Computed values

| Crystal | Space group | Functional | Remark | Result |
|---|---|---|---|---|
| HgTe | F-43m, No. 216 | Stillinger-Weber (force field) | - | cell volume 269.6 Å³; number of formula units Z 4; volume per atom 33.70 Å³ |
| GaAlAsP | R3m, No. 160 | HSE | - | cell volume V (hexagonal axes) 259.9 Å³; number of atoms in the cell 12 |
| LiTl3MnCl6 | R-3m, No. 166 | r2SCAN+U+rVV10 | - | unit cell volume (hexagonal axes) 900.2 Å³; number of atoms in the cell 33 |
| CoPt | R-3m, No. 166 | GGA-PBEsol | - | volume of the conventional unit cell (hexagonal axes) 157.0 Å³; number of formula units Z 6; volume per atom 13.08 Å³ |
| K4Ca(CN2)3 | Im-3m, No. 229 | HSE | - | unit cell volume (28 atoms) 449.4 Å³ |
| Ag2Cd3Sn | C2/m, No. 12 | optB88-vdW | - | conventional cell volume (12 atoms) 256.1 Å³ |
| La11Se | P4/nmm, No. 129 | r2SCAN+rVV10 | - | cell volume V 905.3 Å³; number of formula units Z 2 |
| cristobalite-type PNO | I212121, No. 24 | r²SCAN | - | unit cell volume (12 atoms) 148.6 Å³; volume per atom 12.39 Å³ |
| TiMoB2 | Amm2, No. 38 | r²SCAN | - | volume of the unit cell 82.00 Å³; number of formula units Z 2; volume per atom 10.25 Å³ |
| ScZr3Fe8 | R3m, No. 160 | r²SCAN | - | conventional cell volume (hexagonal axes, 36 atoms) 533.5 Å³; volume per atom 14.82 Å³ |
| TiCu | R-3m, No. 166 | EAM (force field) | doubtful: it relaxed to a cell whose proportions differ from the given one's by over 8% | volume of the conventional unit cell (hexagonal axes, Z = 3) 90.17 Å³; volume per atom 15.03 Å³ |
| Ta4Hf5 | P-3m1, No. 164 | GGA-PBEsol | - | unit cell volume (Z = 1) 177.0 Å³ |